NiRh<sub>4</sub>Al<sub>5</sub> [P4/mmm] by r2SCAN (remark: metallic, and in good metals electrons carry most of the heat) => bulk over shear modulus 2.00, longitudinal sound speed 6.67 km/s, transverse sound speed 3.66 km/s, mean sound speed 4.08 km/s, Debye temperature 517 K, minimum lattice thermal conductivity 1.4 W/(m K)